First-principles data

r2SCAN meta-GGA predicts that Zr3Rh9Sn3Si2 (P-62m, #189) has a Fermi-level density of states of 0.41 per eV per atom.

r2SCAN meta-GGA gives the (20-1) facet of Na2UTe2O10 (C2/m, #12) (outermost layer O, subsurface Na, from the bulk band edges) a surface electron affinity of 5.2 eV.

r2SCAN meta-GGA predicts that YCoCuGe2 (I-4m2, #119) has a ρλ along the worst axis of 19.6 ×10⁻¹⁶ Ω m² and a spin polarisation of the current of 47 %.

r2SCAN+rVV10 predicts that Ti3AlC2 (0001)/SrTiN2 (001) has a shortest film–substrate distance of 2.10 Å and an interface dipole of 3.60 eV.